* α-lanthanum sulfide, calculated at 600 K: r2SCAN+rVV10 phonon frequency at 50% of cumulative κ_lat (grain size 100 nm) 58 cm⁻¹, phonon frequency at 90% of cumulative κ_lat (grain size 100 nm) 134 cm⁻¹
* Suzuki phase CdCl8Na6, sodium vacancy defect: r2SCAN with HSE06 band edges (remark: further charges may be stable) no. of unpaired e⁻ (charge 0) 1, no. of unpaired e⁻ (charge -1) 0.00
* Cu6PtTl (No. 187): PET-OMat-S (machine-learned potential) (remark: without LO-TO splitting) highest Γ-point phonon frequency 212 cm⁻¹
* SrBi2O6 (P63/mcm), (10-11) surface, 6.6 Å film: DFT (PBEsol) nearest-neighbor distance averaged over all atoms 2.085 Å, vertical distance between the film's topmost and bottommost nuclei 6.176 Å, separation of the closest pair of atoms 1.950 Å
* Fe4Ni5Pt (C2/m): r2SCAN with spin–orbit coupling magnetic anisotropy constant K 2.56 MJ/m³, magneto-crystalline anisotropy energy E_MCA 0.21 meV per magnetic atom, μ₀H_a 4.1 T, magnetic hardness parameter κ 1.13, upper limit of the energy product 501 kJ/m³, magnetization due to electron spin 1.59 T
* GeInO3 (No. 12), carriers: electrons: a thermal average over PBEsol's bands (fitted to HSE06's) electron conductivity effective mass (HSE06) 0.468 m₀
* BiCaPt (No. 62): DFT (r2SCAN) stiffness coefficient c11 100 GPa, stiffness coefficient c12 41.5 GPa, stiffness coefficient c13 47.6 GPa, stiffness coefficient c22 133 GPa, stiffness coefficient c23 88.9 GPa, stiffness coefficient c33 133 GPa
* Ba3Dy2Zn2As2O5 (P42/mnm): r2SCAN+rVV10 (remark: 4f moments left out) magnetic moment per atom 0.00 μB per atom